{"compound": "Ca2 Cr1 Mo1 O8", "space_group": "I-4m2, #119", "method": "r2SCAN", "unit-cell volume [Å³]": 345.2, "number of formula units Z": 2, "volume per atom [Å³]": 14.39}
{"compound": "Y2ZnGeO6", "space_group": "C2", "method": "r2SCAN", "unit-cell volume [Å³]": 1966, "number of atoms in the cell": 160, "volume per atom [Å³]": 12.29}
{"compound": "In6 S1 Se5", "space_group": "Cm, #8", "method": "PBE+D3(BJ)", "unit-cell volume (Z = 2) [Å³]": 611.3}
{"compound": "1:2 ordered perovskite Ba3CaTa2O9", "method": "rVV10", "unit-cell volume [Å³]": 226.5, "number of formula units Z": 1, "volume per atom [Å³]": 15.10}
{"compound": "HgZn7S6Se2", "space_group": "P3m1", "method": "PET-OMat-S (machine-learned potential)", "unit-cell volume [Å³]": 349.1, "number of atoms in the cell": 16}
{"compound": "Ni1 W1", "space_group": "P4/mmm, #123", "method": "PET-OMat-S (machine-learned potential)", "unit-cell volume [Å³]": 26.74, "number of atoms in the cell": 2}
{"compound": "ordered W0.5Mo0.5O3", "space_group": "P4mm, #99", "method": "PBE", "unit-cell volume (8 atoms) [Å³]": 115.5}
{"compound": "Ni3 Pd1 Si8", "space_group": "Pm-3m, #221", "method": "r2SCAN", "unit-cell volume (Z = 1) [Å³]": 165.6}
{"compound": "Hg1 Mg4 S5", "space_group": "I-4, #82", "method": "HSE06", "unit-cell volume [Å³]": 465.4, "number of formula units Z": 2}
{"compound": "Cr1 N2 Zr1", "space_group": "P-6m2, #187", "method": "PET-OMat-S (machine-learned potential)", "remark": "not the ground state", "unit-cell volume [Å³]": 50.37, "number of atoms in the cell": 4}
{"compound": "Hg1 K1 P1 Sr1", "space_group": "F-43m, #216", "method": "PET-MAD-S 1.6 (machine-learned potential)", "unit-cell volume (16 atoms) [Å³]": 454.9}
{"compound": "Y11FeF36", "space_group": "P1", "method": "r2SCAN", "unit-cell volume [Å³]": 546.2, "number of formula units Z": 1, "volume per atom [Å³]": 11.38}
{"compound": "CsO3Br", "space_group": "R3m", "method": "HSE06", "unit-cell volume (hexagonal axes, 15 atoms) [Å³]": 317.3}
{"compound": "Ge1 Pd1 Pt1", "space_group": "P6_3mc, #186", "method": "PBEsol", "unit-cell volume [Å³]": 93.85, "number of formula units Z": 2}
{"compound": "Os3 Si3 Ti2 W1", "space_group": "Ima2, #46", "method": "PBE", "unit-cell volume (Z = 4) [Å³]": 521.3}
{"compound": "Cr1 Os5 V6", "space_group": "Immm, #71", "method": "r²SCAN+rVV10", "unit-cell volume [Å³]": 317.0, "number of formula units Z": 2}